First-principles data

compound, symmetry, case, method, remark, result
monoclinic Cu2 Hg1 S2 Sn1 Te2, C2, at T = 300 K, r2SCAN+rVV10, -, lattice thermal conductivity (a) 1.5 W/(m K); lattice thermal conductivity (b) 1.6 W/(m K); lattice thermal conductivity (c) 1.7 W/(m K)
tetragonal In6 K1 Pt1, P4/mmm, (001) surface, r²SCAN, -, surface energy 0.6 J/m2
MnIn2Zr2Se6, C2/m, -, r2SCAN+rVV10, -, electron density of states mass 3.1 m_e; effective density of conduction states at 300 K 1.4e+20 per cm³; distance to the next conduction band of its spin 0.04 eV; hole mass 0.33 m_e; hole density of states mass 0.53 m_e; effective density of valence states at 300 K 9.6e+18 per cm³
Ni6RhPt, P4/mmm, -, r²SCAN, -, "electrons per atom (filled shells, Ni 3d) 8.7; band centre from the Fermi level (filled shells, Ni 3d) -2.32 eV; electrons per atom (filled shells, Rh 4d) 8.4; band centre from the Fermi level (filled shells, Rh 4d) -3.06 eV; electrons per atom (filled shells, Pt 5d) 9.1; band centre from the Fermi level (filled shells, Pt 5d) -3.93 eV"
Ba2Zn4Bi3P, C222, -, PBEsol, -, lowest optical phonon at the zone centre (negative if imaginary) 41.59 cm⁻¹
monoclinic Pt2 Rh4 V1, C2/m, -, r²SCAN, -, states at the Fermi level per eV per atom of its element (V 3d) 0.86; states at the Fermi level per eV per atom of its element (Rh 4d) 0.99; states at the Fermi level per eV per atom of its element (Pt 5d) 0.50
CdZn3Se4, P-4m2, Cd vacancy, r2SCAN+rVV10 with HSE06 band edges, -, zero phonon line (electron capture at charge -1) 1.20 eV
monoclinic Cd1 Mg2 Se4 Zn1, Cm, -, HSE06, -, bulk modulus 52 GPa
"In₀.₆₈₇₅Al₀.₃₁₂₅As–In₀.₈₇₅Al₀.₁₂₅P heterointerface, (110) orientation, at the in-plane lattice constant of InP", -, -, HSE06+SOC, -, electron barrier from the first layer into the second 0.109 eV; hole barrier from the first layer into the second 0.403 eV; calculated first layer's gap 1.024 eV; calculated second layer's gap 1.537 eV
cubic As1 Co1 Rh1, F4̄3m, -, r²SCAN, -, reflectance (450 nm) 52 %; reflectance (550 nm) 59 %; reflectance (633 nm) 62 %; reflectance (650 nm) 62 %
cubic Ga2 Li1 Ru1, Fm3̄m, -, r²SCAN, -, bulk modulus 132 GPa
amorphous Ge₁₃Se₅₀Te₃₇, -, -, r2SCAN+rVV10, a learned potential made the glass, harmonic heat capacity (500 K) 0.256 J/(g K); harmonic heat capacity (600 K) 0.257 J/(g K)
Ca2RuPtO6, C2/m, -, r²SCAN, -, density 6.900 g/cm³; mean distance to the nearest neighbour 2.074 Å; lattice constant a 9.913 Å; lattice constant b 3.121 Å; lattice constant c 7.348 Å; β of the conventional cell 90.11 °
cubic In3 S4, Fd3̄m, -, r²SCAN, -, phonon energy below which half of the resistivity at 77 K lies 6.4 meV
pyrite-type MgSe2, Pa-3, -, r²SCAN, -, bulk modulus 55 GPa
TmAu(110) on top of Mo₂C(010), -, -, r2SCAN+rVV10, -, work of separation 3.26 J/m²; shortest distance across 2.26 Å; contact potential -0.62 eV